Calculated properties

We ran r²SCAN on K2ZnH4 [Pnma] and found that its highest polar longitudinal optical phonon frequency is 1591 cm⁻¹.

We ran r²SCAN and HSE06 on CaGd2O4 (calcium gadolinium oxide) [Pnma] and found that its highest polar longitudinal optical phonon frequency is 631 cm⁻¹.

When Ba2Si3O8 [P21] is calculated with r²SCAN, the highest polar longitudinal optical phonon frequency is 1163 cm⁻¹.

When SmSnF7 (samarium tin fluoride) [P2_1/c] is calculated with r²SCAN, the highest polar longitudinal optical phonon frequency is 647 cm⁻¹.

When beta-In(IO3)3 is calculated with r²SCAN and r²SCAN+rVV10, the highest polar longitudinal optical phonon frequency is 846 cm⁻¹.

When InCrSbO6 [P4_2nm] is calculated with r²SCAN+U and HSE06, the highest polar longitudinal optical phonon frequency is 785 cm⁻¹.

When NaSr3Be3(BO3)3F4 [R3m] is calculated with r²SCAN, the highest polar longitudinal optical phonon frequency is 1384 cm⁻¹.

When YBiCu2O2S2 [P4mm] is calculated with r²SCAN, the highest polar longitudinal optical phonon frequency is 556 cm⁻¹.

We ran r²SCAN+U and HSE06 on NiScGaO4 (nickel scandium gallium oxide) [Imma] and found that its highest polar longitudinal optical phonon frequency is 733 cm⁻¹.

We ran r²SCAN and r²SCAN+rVV10 on HgBeTe2 (mercury beryllium telluride) [Cm] and found that its highest polar longitudinal optical phonon frequency is 461 cm⁻¹.

We ran r²SCAN on Ba5SrO6 (barium strontium oxide) [C2/m] and found that its highest polar longitudinal optical phonon frequency is 418 cm⁻¹.

We ran r²SCAN on TcP3 (technetium phosphide) [Pnma] and found that its highest polar longitudinal optical phonon frequency is 511 cm⁻¹.